- V5Ga (Cmmm): DFT-r2SCAN DOS(EF) 0.80 per eV per atom